First-principles data

| compound | symmetry | case | method | remark | result | measured |
|---|---|---|---|---|---|---|
| C2F6O6S2Zn | R-3, no. 148 | - | LDA | doubtful: it includes the strain energy of another functional's geometry | formation energy -1.7 eV/atom | - |
| GeNb2 | I4/mmm, no. 139 | - | r²SCAN | metallic, and in good metals electrons carry most of the heat | bulk over shear modulus 3.33; longitudinal sound speed 5.51 km/s; transverse sound speed 2.55 km/s; mean sound speed 2.87 km/s; Debye temperature 331 K; minimum lattice thermal conductivity 0.88 W/(m K) | - |
| Cu3La3Sb4 | I-43d, no. 220 | - | r²SCAN | - | band edge's slope at 300 K (valence edge at a fixed lattice) 0.12 meV/K; band edge's zero point shift (valence edge at a fixed lattice) 18 meV; band edge's shift at 300 K (valence edge at a fixed lattice) 45 meV | - |
| BeS3SeZn3 | R3m, no. 160 | - | AM05 | - | formation energy -0.7 eV/atom | - |
| Ag8Si | I4/mmm, no. 139 | - | MACE-MPA-0 (machine-learned potential) | - | elastic constant C44 36.72 GPa; Poisson's ratio (Hill average) 0.379; longitudinal speed of sound in a polycrystal 3.441 km/s; transverse speed of sound in a polycrystal 1.518 km/s; elastic Debye temperature 196.2 K | - |
| N2Nb3 | Immm, no. 71 | - | HSE | - | theoretical band gap 0.0 eV | - |
| CoInTeO6 | P312 | - | r2SCAN + SOC | - | valence spin splitting 6 meV; conduction spin splitting 0.00 meV | - |
| melt-quenched amorphous In2O3 | - | O-site H (HO), site mean, ε_F = ε_VBM, chemical potentials taken from the total energies of the H2 and O2 molecules | r²SCAN | the same calculation in HSE06 failed its lab check; a learned potential made the glass | formation energy (charge +1) 1.29 eV | - |
| Hf2N2S | P-3m1, no. 164 | S-site P (PS), at the defect's most favorable μ limit | r2SCAN with HSE06 band edges | - | formation energy with Fermi level in mid gap 0.41 eV | - |
| KMoO6P | Fddd, no. 70 | - | r²SCAN | - | elastic constant (C11) 68.5 GPa; elastic constant (C12) 23.4 GPa; elastic constant (C13) 54.4 GPa; elastic constant (C22) 49.8 GPa; elastic constant (C23) 20.8 GPa; elastic constant (C33) 110 GPa | - |
| CrCu2FePd2Pt2 | C222, no. 21 | - | GGA-PBEsol | not the ground state | magnetic moment 0.8 μB/atom | - |
| chalcopyrite InAlAs2 | I-42d | Fe on In's site, in the growth that favours it most | r2SCAN+rVV10 with HSE06 band edges | - | formation energy with Fermi level at valence band top (charge +1) 1.75 eV; formation energy with Fermi level at valence band top (charge 0) 1.11 eV; formation energy with Fermi level at valence band top (charge -1) 2.04 eV; formation energy with Fermi level at valence band top (charge -2) 4.05 eV | - |
| cubic perovskite potassium cobalt fluoride | - | - | PBE+U | - | isotropic shear modulus 33.2 GPa; isotropic Young's modulus 85.7 GPa; isotropic Poisson's ratio 0.292; elastic constant C11 121 GPa; elastic constant C12 42.7 GPa; elastic constant C13 42.7 GPa | shear modulus 36.92 GPa (perovskite, 298 K, Hill average of measured single-crystal constants, ultrasonic pulse), Poisson's ratio 0.294 (cubic perovskite, 298 K, Hill average of measured single-crystal elastic constants, ultrasonic pulse) |
| In5RuSc | P4/mmm, no. 123 | - | r²SCAN | metallic, and in good metals electrons carry most of the heat | bulk over shear modulus 2.21; longitudinal sound speed 4.12 km/s; transverse sound speed 2.19 km/s; mean sound speed 2.45 km/s; Debye temperature 261 K; minimum lattice thermal conductivity 0.60 W/(m K) | - |
| ScHf5P6 | C2/m | - | r²SCAN | - | mean interband ε2 from 800 to 2500 nm 12 | - |
| CaF6He2Sn | Fm-3m, no. 225 | - | PET-MAD-S 1.6 (machine-learned potential) | - | volume 15 Å³/atom | - |
| Ga2Mg6Zn | Immm, no. 71 | - | r²SCAN | - | states at the Fermi level per eV per atom of its element (Zn 3d) 0.002; states at the Fermi level per eV per atom of its element (Ga 4s) 0.043; states at the Fermi level per eV per atom of its element (Ga 4p) 0.91 | - |
| Sc3Ru2RhGa3 | P-62m | - | r²SCAN | - | volume 17 Å³/atom | - |
| CdSiP2 (cadmium silicon phosphide) | I-42d, no. 122 | - | r2SCAN+D3 | without LO-TO splitting | highest zone-center phonon 488 cm-1 | - |
| Sr2Lu2AgAuS6 | Amm2 | - | GGA-PBEsol | - | mean electronic relative permittivity 7.189; long-wavelength refractive index (mean over directions) 2.681 | - |
| SnO (tin monoxide) | Cmce, no. 64 | holes in the valence band | HSE06 + SOC | - | Seebeck coefficient at 600 K (doping 1e+18 per cm³) 684 μV/K; Seebeck coefficient at 600 K (doping 1e+19 per cm³) 486 μV/K; Seebeck coefficient at 600 K (doping 1e+20 per cm³) 292 μV/K; Seebeck coefficient at 600 K (doping 1e+21 per cm³) 126 μV/K | - |
| Ba3Hf2O9Ti | P-3m1, no. 164 | - | r²SCAN | - | electron Frohlich coupling 2.66; electron polaron binding 205 meV; electron polaron mass 1.6 m_e; hole Frohlich coupling 3.63; hole polaron binding 285 meV; hole polaron mass 4.6 m_e | - |
| C20H26N4NiO8 | P-1 | - | r2SCAN+rVV10 | - | theoretical least direct gap 1.83 eV | - |
| F12Hg6Na | R-3, no. 148 | - | r²SCAN | - | unscreened plasma energy of free electrons 2.33 eV; lowest plasmon 1.45 eV; width of clear window above plasmon 3.02 eV; sunlight absorbed by an opaque piece 74 %; daylight through a 10 nm film 98 %; width of hyperbolic range 0.00 eV | - |